Simulation summary

We ran r2SCAN+U+rVV10 on VCl2F2 (space group P2/c) and found that its energy above the hull (EAH) is 33 meV per atom and its theoretical density is 2.80 g/cm3. We ran r2SCAN+rVV10 on KCdAsBr6 (space group P312) and found that its energy above the hull (EAH) is 50 meV per atom, its E_coh is 2.54 eV/atom and its theoretical density is 3.97 g/cm3. We ran r2SCAN+rVV10 on BaBr₈Cd₃ (space group R3̄m, rhombohedral) and found that its energy above the hull (EAH) is 86 meV per atom, its E_coh is 2.85 eV/atom and its theoretical density is 4.84 g/cm3. When Ba6HfO8 (space group Fm-3m) is calculated with r2SCAN meta-GGA, the energy above the hull (EAH) is 67 meV per atom, the E_coh is 5.76 eV/atom, the theoretical density is 6.03 g/cm3 and the SOC-corrected formation energy is -3.002 eV/atom. We ran r2SCAN meta-GGA on Cr₂F₂OSe₂Sr₂ (space group I4/mmm, tetragonal) and found that its energy above the hull (EAH) is 56 meV per atom, its E_coh is 4.74 eV/atom and its theoretical density is 5.18 g/cm3. We ran r2SCAN meta-GGA on CdMnGa4S8 (space group P-4) and found that its energy above the hull (EAH) is 1 meV per atom, its E_coh is 3.69 eV/atom and its theoretical density is 3.73 g/cm3. We ran r2SCAN+rVV10 on tellurium tetrafluoride (TeF₄) (space group C2/c, monoclinic) and found that its energy above the hull (EAH) is 53 meV per atom, its E_coh is 3.43 eV/atom, its theoretical density is 4.29 g/cm3 and its SOC-corrected formation energy is -2.205 eV/atom. In the lab, TeF4 (P212121) shows a density of 4.21 g/cm³ and a formation enthalpy of -1032.2 kJ/mol (298 K). We ran r2SCAN+U on CoCsF₆ (space group C2/m, monoclinic) and found that its energy above the hull (EAH) is 0.0 meV per atom and its theoretical density is 3.68 g/cm3. When Cl₆InPbTl (space group P312, trigonal) is calculated with r2SCAN+rVV10, the energy above the hull (EAH) is 51 meV per atom, the E_coh is 3.15 eV/atom, the theoretical density is 4.32 g/cm3 and the SOC-corrected formation energy is -1.316 eV/atom. When As₃AuLa₈Te₄ (space group R3̄m, rhombohedral) is calculated with r2SCAN+rVV10, the energy above the hull (EAH) is 28 meV per atom, the E_coh is 5.29 eV/atom, the theoretical density is 6.70 g/cm3 and the SOC-corrected formation energy is -1.745 eV/atom. We ran r2SCAN+rVV10 on magnesium gallium selenide (MgGa₂Se₄) (space group I4̄, tetragonal) and found that its energy above the hull (EAH) is 0.0 meV per atom, its E_coh is 3.59 eV/atom and its theoretical density is 4.53 g/cm3. We ran r2SCAN meta-GGA on SrAuO2 (space group C2/m) and found that its energy above the hull (EAH) is 49 meV per atom, its E_coh is 4.41 eV/atom, its theoretical density is 8.31 g/cm3 and its SOC-corrected formation energy is -1.696 eV/atom.